Computed values

According to DFT (PBEsol), In4GaAs4Sb in I-4m2, no. 119 (+1.5% biaxial strain parallel to (001)) has a ΔE vs. the undeformed cell of 2.835 meV atom⁻¹ and a mean in-plane stress σ∥ (positive = tensile) of 1.055 GPa.
At the r2SCAN meta-GGA level, hexagonal LiO in P6_3/mmc, no. 194 (-0.8% biaxial strain parallel to (0001)) shows a ΔE vs. the undeformed cell of 1.301 meV atom⁻¹ and a mean in-plane stress σ∥ (positive = tensile) of -2.080 GPa.
At the DFT (PBEsol) level, the sodium lutetium oxide NaLuO2 in P6_3/mmc, no. 194 (+1% [1-100] uniaxial strain) shows a ΔE vs. the undeformed cell of 0.910 meV atom⁻¹ and a uniaxial stress (+ tensile, − compressive) of 2.212 GPa.
At the PET-MAD-S 1.6 (machine-learned potential) level, the indium gallium scandium nitride InGa2Sc3N6 in Amm2, no. 38 (+1% biaxial strain parallel to (001)) shows a ΔE vs. the undeformed cell of 1.726 meV atom⁻¹ and a mean in-plane stress σ∥ (positive = tensile) of 2.193 GPa.
According to r2SCAN+rVV10, Na3H2At in I4/mmm (-2% biaxial strain in the (001) plane) has a ΔE vs. the undeformed cell of 3.322 meV atom⁻¹ and a mean in-plane stress σ∥ (positive = tensile) of -1.362 GPa.
At the DFT (PBEsol) level, delafossite CuAlO2 in R-3m, no. 166 (+1.6% [11-20] uniaxial strain) shows a ΔE vs. the undeformed cell of 2.064 meV atom⁻¹ and a uniaxial stress (+ tensile, − compressive) of 4.112 GPa.
At the r2SCAN meta-GGA level, B20 RuGe in P213 (+0.75% uniaxial strain along [001]) shows a ΔE vs. the undeformed cell of 0.334 meV atom⁻¹ and a uniaxial stress (+ tensile, − compressive) of 1.072 GPa.
At the HSE06 hybrid DFT level, B19 MoRh ([010] axis strained by +2.4%, remaining dimensions unchanged) (remark: doubtful) shows a ΔE vs. the undeformed cell of 14.22 meV atom⁻¹.
At the DFT (PBEsol) level, the silver copper aluminum telluride AgCuAl2Te4 in I-4, no. 82 (biaxially strained by +3% in the (100) plane, cell otherwise fixed) shows a ΔE vs. the undeformed cell of 17.27 meV atom⁻¹ and a mean in-plane stress σ∥ (positive = tensile) of 3.046 GPa.
At the DFT (PBEsol) level, the beryllium gallium aluminum selenide BeGaAlSe4 in I-4, no. 82 (-1.6% biaxial strain parallel to (001)) shows a ΔE vs. the undeformed cell of 2.792 meV atom⁻¹ and a mean in-plane stress σ∥ (positive = tensile) of -1.310 GPa.
According to DFT (PBEsol), the cadmium zinc selenide CdZnSe2 in R3m, no. 160 (+1% biaxial strain parallel to (0001)) has a ΔE vs. the undeformed cell of 1.250 meV atom⁻¹ and a mean in-plane stress σ∥ (positive = tensile) of 0.953 GPa.
At the PET-OMat-S (machine-learned potential) level, MgMnCu4Zn2 intermetallic in P4/mmm, no. 123 (-3% biaxial strain parallel to (100)) shows a ΔE vs. the undeformed cell of 17.33 meV atom⁻¹ and a mean in-plane stress σ∥ (positive = tensile) of -7.441 GPa.